DFT results

Calculations on Nb₂MoZn (P4/mmm) with optB88-vdW yield a N(E) within ~0.2 eV of EF of 0.547 states/eV per atom. Calculations on Sc₃AlO (P6₃/mmc) with MS-PBEl yield a N(E) within ~0.2 eV of EF of 1.043 states/eV per atom. Calculations on Al2C (P-3m1) (on the lattice of Al2B) with optB86b-vdW yield a N(E) within ~0.2 eV of EF of 0.394 states/eV per atom. Calculations on ScTiCu (P-62m) with DFT (PBEsol) yield a N(E) within ~0.2 eV of EF of 1.400 states/eV per atom, a spin polarization ratio near the Fermi energy of 15.39 % and a highest spin magnetic moment among all atomic sites of 0.248 μB. Calculations on the (001) surface of Pt3Si (Pnma) (5.5 Å film) with HSE06 hybrid DFT yield a N(E) within ~0.2 eV of EF of 0.493 states/eV per atom. Calculations on K2HfNbO6 (Fm-3m) with DFT (PBEsol) yield a N(E) within ~0.2 eV of EF of 0.504 states/eV per atom, a G_Hill of 97.41 GPa, an isotropic Young's modulus in the Voigt–Reuss–Hill (VRH) scheme of 245.3 GPa, an elastic tensor component C11 of 376.3 GPa, an elastic tensor component C12 of 66.40 GPa and an elastic tensor component C44 of 70.74 GPa. Calculations on CsMnO₂ (Fd3̄m) with LDA (VWN) yield a N(E) within ~0.2 eV of EF of 0.401 states/eV per atom, a spin polarization ratio near the Fermi energy of 45.01 % and a highest spin magnetic moment among all atomic sites of 3.259 μB. With r2SCAN meta-GGA, we obtain for Sc₃ZrAs₂ (P4̄m2) (with the lattice vectors of Sc₃ZrSb₂) a N(E) within ~0.2 eV of EF of 0.761 states/eV per atom, an isotropically averaged Drude plasma energy of 2.638 eV, a bare in-plane plasma frequency ωp,ab of 3.045 eV, a Drude plasma energy ħω_p along the c axis of 1.526 eV, a bulk resistivity × MFP, directional mean of 21.75 10⁻¹⁶ Ω m² and an ab-plane ρ × λ of 16.57 10⁻¹⁶ Ω m².